Calculated properties

Cl4 Co3 O5 Si2 [P31m, #157] | r2SCAN+U+rVV10 (remark: the magnetic order is undecided) | net moment per formula unit: 9.00 μB
magnesium telluride [Pnma, #62] | rev-vdW-DF2 | net moment per formula unit: 0.00 μB
iron difluoride [C2/m, #12] | PBE+U | net moment per formula unit: 1.33 μB
Br2 La2 N1 [R-3m, #166] | r2SCAN+rVV10 | net moment per formula unit: 0.00 μB
KBaZnInO4 [I-4] | r2SCANh | net moment per formula unit: 0.00 μB
In1 Ir2 Y2 [Immm, #71] | DFT-r2SCAN | net moment per formula unit: 0.00 μB
B7 Cd2 Ti4 Zn2 [P-3m1, #164] | DFT-r2SCAN | net moment per formula unit: 0.00 μB
Mg4 Si1 [R-3m, #166] | DFT-r2SCAN | net moment per formula unit: 0.00 μB